Calculated properties

r2SCAN shifted to the HSE06 gap gives Ca2ZnF6 in P21/c a refractive index at long wavelengths of 1.45, an electronic permittivity of 2.09, a refractive index at 589 nm of 1.45, a birefringence at long wavelengths of 0.017, a birefringence at 589 nm of 0.017 and a Abbe number of 100.
r2SCAN+U+rVV10 shifted to the HSE06 gap predicts that triclinic BiCl8Mn2Rb in P-1 has a refractive index at long wavelengths of 1.87, an electronic permittivity of 3.49, a refractive index at 589 nm of 1.93, a birefringence at long wavelengths of 0.054, a birefringence at 589 nm of 0.065 and a Abbe number of 21.
r2SCAN shifted to the HSE06 gap gives trigonal AgCoH6Li2 in P-3m1 a refractive index at long wavelengths of 2.04, an electronic permittivity of 4.16, a refractive index at 589 nm of 2.12, a birefringence at long wavelengths of 0.232, a birefringence at 589 nm of 0.274 and an onset of direct absorption at 1 per μm of 3.31 eV.
r2SCAN shifted to the HSE06 gap predicts that FrLa2F7 in Cmmm has a refractive index at long wavelengths of 1.49, an electronic permittivity of 2.23, a refractive index at 589 nm of 1.50, a birefringence at long wavelengths of 0.013, a birefringence at 589 nm of 0.013 and a Abbe number of 80.
r2SCAN shifted to the HSE06 gap + SOC gives Na2Bi(CO3)(PO4) in P21/m a refractive index at long wavelengths of 1.72, an electronic permittivity of 2.97, a refractive index at 589 nm of 1.76, a birefringence at long wavelengths of 0.061, a birefringence at 589 nm of 0.061 and a Abbe number of 26.
r2SCAN+rVV10 shifted to the HSE06 gap gives monoclinic AsBaGa in Cm a refractive index at long wavelengths of 3.91, an electronic permittivity of 15.3, a refractive index at 589 nm of 4.27, a birefringence at long wavelengths of 1.317, a birefringence at 589 nm of 1.511 and an onset of direct absorption at 1 per μm of 1.16 eV.
r2SCAN+rVV10 shifted to the HSE06 gap gives rhombohedral Cl6Cs4Pb in R-3c a refractive index at long wavelengths of 1.72, an electronic permittivity of 2.95, a refractive index at 589 nm of 1.75, a birefringence at long wavelengths of 0.010, a birefringence at 589 nm of 0.011 and a Abbe number of 31.
r2SCAN+rVV10 shifted to the HSE06 gap predicts that hexagonal CdORaTe in P6_3mc has a refractive index at long wavelengths of 2.34, an electronic permittivity of 5.46, a refractive index at 589 nm of 2.52, a birefringence at long wavelengths of 0.156, a birefringence at 589 nm of 0.252 and an onset of direct absorption at 1 per μm of 2.42 eV.
r2SCAN shifted to the HSE06 gap + SOC predicts that Na5BiTe4 in Immm has a refractive index at long wavelengths of 2.81, an electronic permittivity of 7.91, a refractive index at 589 nm of 3.30, a birefringence at long wavelengths of 0.199, a birefringence at 589 nm of 0.275 and an onset of direct absorption at 1 per μm of 1.46 eV.
r2SCAN+rVV10 shifted to the HSE06 gap predicts that tetragonal CaEuP2Rb2 in P-4m2 has a refractive index at long wavelengths of 2.33, an electronic permittivity of 5.45, a refractive index at 589 nm of 2.55, a birefringence at long wavelengths of 0.054, a birefringence at 589 nm of 0.116 and an onset of direct absorption at 1 per μm of 1.72 eV.
r2SCAN shifted to the HSE06 gap predicts that rhombohedral N3Na in R-3m has a refractive index at long wavelengths of 1.71, an electronic permittivity of 2.91, a refractive index at 589 nm of 1.74, a birefringence at long wavelengths of 0.840, a birefringence at 589 nm of 0.912 and an onset of direct absorption at 1 per μm of 6.06 eV. When N3Na (R-3m) is measured, the refractive index is 1.52 (along c), the electronic permittivity is 2.2 and the size of the birefringence is 0.36 (at 589 nm).
r2SCAN+U shifted to the HSE06 gap predicts that LiFe(SeO4)Cl in P21/m has a refractive index at long wavelengths of 1.80, an electronic permittivity of 3.23, a refractive index at 589 nm of 1.83, a birefringence at long wavelengths of 0.068, a birefringence at 589 nm of 0.074 and a Abbe number of 31.
r2SCAN+U+rVV10 shifted to the HSE06 gap gives orthorhombic F4Mn in Cmce a refractive index at long wavelengths of 1.84, an electronic permittivity of 3.38, a refractive index at 589 nm of 1.90, a birefringence at long wavelengths of 0.119, a birefringence at 589 nm of 0.115 and a Abbe number of 16.
r2SCAN+rVV10 shifted to the HSE06 gap predicts that rhombohedral ClHIPm in R3m has a refractive index at long wavelengths of 2.16, an electronic permittivity of 4.64, a refractive index at 589 nm of 2.23, a birefringence at long wavelengths of 0.083, a birefringence at 589 nm of 0.100 and a Abbe number of 20.
r2SCAN+rVV10 shifted to the HSE06 gap predicts that monoclinic C6H6AgNO2 in P2_1/c has a refractive index at long wavelengths of 1.82, an electronic permittivity of 3.31, a refractive index at 589 nm of 1.87, a birefringence at long wavelengths of 0.358, a birefringence at 589 nm of 0.394 and a Abbe number of 23.
r2SCAN+U+rVV10 shifted to the HSE06 gap gives monoclinic Br6Rb3V in P2_1/c a refractive index at long wavelengths of 1.74, an electronic permittivity of 3.04, a refractive index at 589 nm of 1.79, a birefringence at long wavelengths of 0.008, a birefringence at 589 nm of 0.010 and a Abbe number of 20.